Simulation summary

With LDA, we obtain for Y6InBiO2 [Fm-3m] a volume of the unit cell of 829.1 Å³ and a number of atoms in the cell of 40.
Calculations on RbTl2LuF6 [P21/c] with PBE yield a cell volume of 429.2 Å³, a number of formula units Z of 2 and a volume per atom of 21.46 Å³.
With PBEsol, we obtain for CaTiO3 [Amm2] a unit cell volume (10 atoms) of 115.2 Å³.
With PET-MAD-S 1.6 (machine-learned potential), we obtain for ZnCdTe2 [P-4m2] a cell volume of 126.8 Å³, a number of formula units Z of 1 and a volume per atom of 31.71 Å³.
With r²SCAN, we obtain for Ni2Rh4Cu3 [C2/m] a cell volume of 225.4 Å³ and a number of atoms in the cell of 18.
With r²SCAN, we obtain for Na6FeS4 [P63mc] a volume of the conventional unit cell (22 atoms) of 468.3 Å³.
Calculations on Ni8P [Cmmm] with LDA yield a volume of the conventional unit cell (Z = 2) of 187.4 Å³.
With r²SCAN, we obtain for Ca3Fe2Cu2As4 [P2/c] a cell volume of 435.8 Å³, a number of formula units Z of 2 and a volume per atom of 19.81 Å³.
With r²SCAN, we obtain for Ti4CuAu3 [P4mm] a conventional cell volume (8 atoms) of 129.6 Å³.
With SOGGA, we obtain for In4Sb3Bi [Amm2] a unit-cell volume of 561.0 Å³ and a number of atoms in the cell of 16.
Calculations on BaNiRh3O8 [R-3m] with r2SCAN+U yield a unit cell volume (hexagonal axes) of 593.6 Å³, a number of formula units Z of 3 and a volume per atom of 15.22 Å³.
Calculations on WC-type HfS with r2SCAN+rVV10 yield a unit-cell volume of 33.94 Å³ and a number of formula units Z of 1.
With PET-OMat-S (machine-learned potential), we obtain for defect chalcopyrite HgGa2S4 a cell volume V (Z = 2) of 331.9 Å³ and a volume per atom of 23.71 Å³.
Calculations on Lu6SbTe5 [P-3m1] with r2SCAN+rVV10 yield a cell volume V (12 atoms) of 324.4 Å³ and a volume per atom of 27.03 Å³.
With GFN1-xTB (tight binding), we obtain for GaAl2P2As [P3m1] a unit-cell volume of 131.7 Å³ and a number of atoms in the cell of 6.
Calculations on Mg4HfZr3Ni8 [I4/mmm] with PET-OMat-S (machine-learned potential) yield a unit cell volume (32 atoms) of 488.3 Å³.
With r2SCAN+rVV10, we obtain for MnZrSe3 [P21/m] a unit cell volume (Z = 2) of 233.3 Å³.
With HSE06, we obtain for Na2PtH4 [I4/mmm] a cell volume of 184.4 Å³ and a number of formula units Z of 2.
Calculations on TiVO4 [Cmmm] with CHGNet 0.3.0 (machine-learned potential) yield a unit cell volume of 126.1 Å³ and a number of atoms in the cell of 12.
Calculations on Fe2PtPd [Pmmm] with PBEsol yield a unit-cell volume of 53.51 Å³ and a number of atoms in the cell of 4.
With rigid-ion Morse (force field), we obtain for BaSr2NiO4 [C2/c] a unit-cell volume of 544.4 Å³ and a number of atoms in the cell of 32.
With PBE, we obtain for Mn3Sn [P63/mmc] a unit-cell volume of 110.8 Å³, a number of atoms in the cell of 8 and a volume per atom of 13.85 Å³.
Calculations on Ag2Sn3 [P-3m1] with PET-OMat-S (machine-learned potential) (remark: doubtful: it relaxed to a cell whose proportions differ from the given one's by over 8%) yield a volume of the unit cell of 125.3 Å³ and a number of formula units Z of 1.
With EAM (force field), we obtain for CoFe2Ni5 [Cmmm] a unit cell volume of 177.8 Å³, a number of atoms in the cell of 16 and a volume per atom of 11.11 Å³.
Calculations on Sc2AgZn [Cmcm] with r2SCAN+D3(BJ)-ATM yield a conventional cell volume (Z = 4) of 303.5 Å³.
With PBEsol, we obtain for CuAlMo2S8 [P2] a cell volume V (12 atoms) of 201.3 Å³.
With SevenNet-0 (machine-learned potential), we obtain for In5AsSb4 [I-4] a unit cell volume (20 atoms) of 700.8 Å³.
Calculations on Hf3CoGe3 [C2/m] with r²SCAN yield a cell volume of 471.8 Å³ and a number of formula units Z of 4.
With r²SCAN, we obtain for YSc2Zr2 [P4/mbm] a cell volume (10 atoms) of 258.2 Å³ and a volume per atom of 25.82 Å³.
Calculations on W5VN6 [P3m1] with r²SCAN yield a volume of the conventional unit cell (Z = 1) of 138.0 Å³ and a volume per atom of 11.50 Å³.
Calculations on AuAg [P-6m2] with r²SCAN yield a volume of the unit cell (Z = 1) of 34.94 Å³.
With SevenNet-l3i5 (machine-learned potential), we obtain for 2H-CuInO2 [P63/mmc] a conventional cell volume (Z = 2) of 113.5 Å³.